Calculated properties

Cs1 Na1 Pb1 S2 (C2/m, monoclinic) was studied in r2SCAN+SOC, where its r²SCAN bandgap including SOC equals 1.87 eV. Within DFT-r2SCAN, Au3 Ga4 La1 (P4/mmm, tetragonal) is found to have a La 5d partial density of states at the Fermi level per eV per La atom of 0.74, a La 4f partial density of states at the Fermi level per eV per La atom of 0.15, an Au 5d partial density of states at the Fermi level per eV per Au atom of 0.095, a Ga 4s partial density of states at the Fermi level per eV per Ga atom of 0.063 and a Ga 4p partial density of states at the Fermi level per eV per Ga atom of 0.40. Within DFT-r2SCAN, Al2 Co1 Ga1 (Cmcm, orthorhombic) is found to have an average Co Bader charge of -2.46 e, an average Ga Bader charge of -0.08 e and an average Al Bader charge of 1.27 e. Zr3IBr7 (P3m1) was studied in r2SCAN+rVV10, where its m<sub>e</sub>* (DOS) equals 3.2 m_e, its CB effective density of states at 300 K equals 1.4e+20 cm^-3, its energy difference from the first conduction band to the next with the same spin equals 0.00 eV, its ΔE from CBM to opposite-spin CBM equals 0.39 eV, its effective mass of holes equals 17 m_e and its m<sub>h</sub>* (DOS) equals 7.3 m_e. Within DFT-r2SCAN, Mg1 Se5 Y4 (I4/m, tetragonal) is found to have a Drude plasma frequency of 3.79 eV, a r.m.s. Fermi speed of 5.65 ×10⁵ m/s, a ρλ of 21.3 ×10⁻¹⁶ Ω m², a minimum plasma energy ħω_p of 3.22 eV, a highest plasma frequency ω<sub>p</sub> in any direction of 4.74 eV and a product of bulk resistivity and mean free path (ρ<sub>0λ</sub>) along the optimal axis of 14.8 ×10⁻¹⁶ Ω m². Within DFT-HSE06, Sb1 Ti3 (Pm-3m, cubic) (remark: doubtful: it includes the strain energy of another functional's geometry) is found to have an E<sub>form</sub> of -0.40 eV atom⁻¹. Ni2 Si2 Y3 (Pbcm, orthorhombic) (spin polarisation off) was studied in DFT-r2SCAN, where its V/N equals 19.0 Å3/atom. rhombohedral Cr<sub>2</sub>S<sub>3</sub> (R-3, rhombohedral) (temperature: 600 K) was studied in DFT-r2SCAN, where its κ<sub>L</sub> along a in a single 100 nm grain equals 5.4 W/m-K, its lattice contribution to the thermal conductivity along b within one grain of size 100 nm equals 5.4 W/m-K and its grain-interior phonon thermal conductivity parallel to c at 100 nm grain size equals 3.7 W/m-K. Ag1 Ba1 La1 S1 Te2 (Cmcm, orthorhombic) was studied in HSE06+SOC, where its 900 K conductivity-to-relaxation-time ratio (undoped) equals 0.00074 ×10¹⁸ per Ω m s. NbV8W3 (P3m1) was studied in DFT-r2SCAN, where its average Nb Bader charge equals 0.70 e, its average V Bader charge equals 0.18 e and its average W Bader charge equals -0.71 e. Within DFT-r2SCAN, TlGeSe3 (Cc) is found to have a computed band gap E<sub>g</sub> of 1.27 eV. Within DFT-r2SCAN, In3Ga2P4Sb (R3m) is found to have a V/N of 25.2 Å3/atom. ScTi3Se6S2 (P-3m1) was studied in r2SCAN+rVV10, where its net magnetic moment μ equals 0.00 Bohr magnetons per atom. Within DFT-r2SCAN, K<sub>2</sub>MgMo<sub>2</sub>O<sub>8</sub>·2H<sub>2</sub>O (P-1, triclinic) (temperature: 300 K) is found to have a wavenumber below which modes carry 50% of the heat in a polycrystal with 100 nm grains of 52 1/cm and a wavenumber below which modes carry 90% of the heat in a polycrystal with 100 nm grains of 152 1/cm. Al2 As2 K1 Na1 O9 (Pnma, orthorhombic) was studied in r2SCAN shifted to the HSE06 gap, where its E<sub>onset</sub> (direct absorption, α = 1/μm) equals 6.27 eV, its computed absorption edge offset above E<sub>g</sub> equals 0.50 eV, its E<sub>onset</sub> (direct absorption, α = 10/μm) equals 6.84 eV, its linear absorption coefficient (direct transitions, 589 nm) equals 0.00 per μm and its maximum theoretical PV efficiency for a 0.5-micrometer-thick absorber (direct absorption only) equals 0.0 %. Zr-N-Al glass (31 at.% N and 19 at.% Al, balance Zr) was studied in DFT-r2SCAN (remark: a learned potential made the glass), where its mass per unit volume equals 5.68 g/cm³. Within r2SCAN+rVV10, C<sub>24</sub>H<sub>18</sub>CuN<sub>8</sub>O<sub>2</sub> (P-1, triclinic) is found to have an elastic tensor component C<sub>45</sub> of -1.4 GPa, an elastic tensor component C<sub>46</sub> of -0.4 GPa and an elastic tensor component C<sub>56</sub> of -1.8 GPa. Within phonons at Γ and the response to a field (r2SCAN), Ag1 Cu2 Sc3 Se6 (C2/m, monoclinic) is found to have an ε<sub>s</sub> (AMSET input) of 20.1 and an effective polar-optical-phonon (POP) energy of 29 meV. The point defect In<sub>Zr</sub> in Te4 Ti1 Zr1 (P2/m, monoclinic) (1/4 substitution) was studied in DFT-HSE06, where its electronic DOS in a window of about ±0.4 eV centered on the Fermi energy equals 0.210 states/eV per atom. Ca1 Ni1 Sn1 (P4/nmm, tetragonal) was studied in DFT-r2SCAN, where its V/N equals 22.4 Å3/atom. In2 Ni1 O6 Sn1 (R3, rhombohedral) was studied in r2SCAN+U, where its theoretical density equals 7.02 g/cm³. Al1 V2 W3 (C2/m, monoclinic) was studied in DFT-r2SCAN, where its density of states at the Fermi energy including spin-orbit interaction equals 0.68 per eV per atom and its cohesion energy calculated with SO coupling equals 6.01 eV atom⁻¹. Au2 Hf1 (I4/mmm, tetragonal) was studied in DFT-PBEsol (remark: without LO-TO splitting), where its highest-frequency Γ mode without LO–TO splitting equals 148 1/cm. As4 Ba1 Pd6 (P-6m2, hexagonal) was studied in DFT-r2SCAN, where its DOS at E<sub>F</sub> equals 0.57 per eV per atom. Hole transport in As4 Ga2 Mg1 Sn1 (I-42m, tetragonal) was studied in r2SCAN+SOC (remark: The undoped crystal's own electrons and holes change the coefficient by 10 μV/K or more up to 10¹⁸ per cm³ at 900 K, and the second set's often at heavier doping and lower temperature too. Those values hang on the gap, and on giving electrons and holes the same relaxation time. r2SCAN usually makes a gap too narrow. HSE06 gives these bands a gap of 1.10 eV), where its absolute Seebeck coefficient S(T = 900 K) at doping level N = 1e+18 cm⁻³ equals 502 μV K⁻¹, its absolute Seebeck coefficient S(T = 900 K) at doping level N = 1e+19 cm⁻³ equals 454 μV K⁻¹, its absolute Seebeck coefficient S(T = 900 K) at doping level N = 1e+20 cm⁻³ equals 267 μV K⁻¹ and its absolute Seebeck coefficient S(T = 900 K) at doping level N = 1e+21 cm⁻³ equals 119 μV K⁻¹. Within DFT-HSE06, TaNb3Fe8 (R3m) (no spin) (remark: doubtful: the cells may differ in a second way, such as a distortion that only some of them made, so their differences needn't come from the stated change) is found to have an electronic DOS in a window of about ±0.4 eV centered on the Fermi energy of 0.966 states/eV per atom and an energy relative to the ferromagnetically initialized state of 1494 meV per Fe atom. KLi6RuO6 (R-3m) was studied in DFT-HSE06, where its computed minimum direct band gap equals 3.30 eV. beta-MoB (biaxial ε<sub>∥</sub> = +1.2%, (100) plane) was studied in MACE-MPA-0 (machine-learned potential), where its lowest zone-center optical phonon frequency (negative if imaginary) equals 163.6 1/cm. ScMo5 (C2/m) was studied in vdW-DF3-opt1, where its V/N equals 16.0 Å3/atom. Ba1 Se6 W2 (C2/m, monoclinic) was studied in DFT-PBEsol (remark: without LO-TO splitting), where its highest-frequency Γ mode without LO–TO splitting equals 280 1/cm. Within DFT-r2SCAN, the point defect Vac<sub>Sr</sub><sup>0</sup> (14-fold site) in Ba4 Ir1 Sr5 (I4/mmm, tetragonal) (periodic cell with 30 atoms) is found to have an average outward movement of the atoms coordinating the defect site of -1.013 Å and a largest displacement of a host atom of 1.613 Å. Within DFT-r2SCAN, In1 Mg2 Pd4 Y1 (R-3m, rhombohedral) is found to have an E<sub>form</sub> of -0.74 eV atom⁻¹.